With SCAN+rVV10, we obtain for LiRhTe$_{2}$ [#164] a unit cell volume of 84.63 Å³ and a number of atoms in the cell of 4.

Calculations on Ti$_{4}$NbN$_{5}$ [#166] with DFT-r2SCAN yield a unit cell volume (hexagonal axes) of 291.9 Å³ and a number of atoms in the cell of 30.

With PET-OMat-S (machine-learned potential), we obtain for Rb$_{2}$ScCl$_{5}$ [#123] a unit cell volume (8 atoms) of 275.4 Å³.

With DFT-HSE06, we obtain for Zr$_{6}$N$_{6}$TeS$_{2}$ [#162] a unit cell volume (Z = 1) of 228.0 Å³.

With vdW-DF3-opt2, we obtain for 3R-tungsten(IV) sulfide [#160] a unit cell volume (hexagonal axes, 9 atoms) of 160.7 Å³.

With DFT-r2SCAN, we obtain for CoSb6Se2 [P-62m] a unit cell volume (Z = 1) of 225.9 Å³ and a volume per atom of 25.10 Å³.

With DFT-r2SCAN, we obtain for kesterite AZTS a unit cell volume of 367.7 Å³, a number of atoms in the cell of 16 and a volume per atom of 22.98 Å³.

Calculations on ZrNbGa [#139] with DFT-r2SCAN yield a unit cell volume of 226.6 Å³ and a number of formula units Z of 4.

With MACE-MPA-0 (machine-learned potential), we obtain for Sc$_{3}$SiSe$_{2}$ [#15] a unit cell volume (Z = 4) of 492.3 Å³.

With DFT-r2SCAN, we obtain for Ta$_{3}$RhAl$_{2}$C [#227] a unit cell volume of 1596 Å³ and a number of atoms in the cell of 112.

Calculations on chlorocyanogen [#59] with r²SCAN+D4 yield a unit cell volume (Z = 2) of 118.7 Å³ and a volume per atom of 19.78 Å³.

Calculations on NbGeO$_{4}$ [#65] with PET-OMat-S (machine-learned potential) yield a unit cell volume of 132.2 Å³ and a number of atoms in the cell of 12.